Task: estimate the r2SCAN result for PtPd₆Ta₂ (C2/m, monoclinic).
Answer: energy above the hull (EAH) 64 meV per atom, E_coh 5.58 eV atom⁻¹, density of states at the Fermi energy 0.48 per eV per atom, Sommerfeld parameter γ from the bare DOS at E_F 10.26 mJ/(mol K²), ρ 14.36 g cm⁻³ and SOC-corrected formation energy -0.446 eV atom⁻¹

Task: estimate the r2SCAN result for InCrRh₂ (Fm3̄m, cubic).
Answer: energy above the hull (EAH) 17 meV per atom, E_coh 4.51 eV atom⁻¹, density of states at the Fermi energy 1.08 per eV per atom, Sommerfeld parameter γ from the bare DOS at E_F 10.20 mJ/(mol K²) and ρ 10.18 g cm⁻³

Task: estimate the r2SCAN result for Sn₂ZnPdSr (P4/nmm, tetragonal).
Answer: energy above the hull (EAH) 8 meV per atom, E_coh 3.37 eV atom⁻¹, density of states at the Fermi energy 0.36 per eV per atom, Sommerfeld parameter γ from the bare DOS at E_F 4.25 mJ/(mol K²), ρ 6.97 g cm⁻³ and SOC-corrected formation energy -0.593 eV atom⁻¹

Q: What does r²SCAN+rVV10 give for BiPt₂BaSb (P2₁/m, monoclinic)?
A: The energy above the hull (EAH) is 21 meV per atom, the E_coh is 4.75 eV atom⁻¹, the density of states at the Fermi energy is 0.53 per eV per atom, the Sommerfeld parameter γ from the bare DOS at E_F is 6.30 mJ/(mol K²), the ρ is 11.37 g cm⁻³ and the SOC-corrected formation energy is -0.728 eV atom⁻¹.

Q: What does r2SCAN give for Y₃CAs (Cmcm, orthorhombic)?
A: The energy above the hull (EAH) is 30 meV per atom, the E_coh is 5.52 eV atom⁻¹, the density of states at the Fermi energy is 0.44 per eV per atom, the Sommerfeld parameter γ from the bare DOS at E_F is 5.20 mJ/(mol K²) and the ρ is 5.37 g cm⁻³.

Q: What does r²SCAN+U+rVV10 give for CrMnBr₆ (C2/m, monoclinic)?
A: The energy above the hull (EAH) is 85 meV per atom, the density of states at the Fermi energy is 0.51 per eV per atom, the Sommerfeld parameter γ from the bare DOS at E_F is 9.68 mJ/(mol K²) and the ρ is 4.34 g cm⁻³.

Q: What does r2SCAN give for Th₃Ge₂ (P4/mbm, tetragonal)?
A: The energy above the hull (EAH) is 0.0 meV per atom, the E_coh is 5.87 eV atom⁻¹, the density of states at the Fermi energy is 0.82 per eV per atom, the Sommerfeld parameter γ from the bare DOS at E_F is 9.70 mJ/(mol K²), the ρ is 10.5 g cm⁻³ and the SOC-corrected formation energy is -0.758 eV atom⁻¹.
When it is measured, the density is 10.48 g/cm³ (tetragonal).

Q: What does r2SCAN give for SnRh₂LaAs (P4/nmm, tetragonal)?
A: The energy above the hull (EAH) is 36 meV per atom, the E_coh is 5.13 eV atom⁻¹, the density of states at the Fermi energy is 0.42 per eV per atom, the Sommerfeld parameter γ from the bare DOS at E_F is 4.90 mJ/(mol K²), the ρ is 8.75 g cm⁻³ and the SOC-corrected formation energy is -0.944 eV atom⁻¹.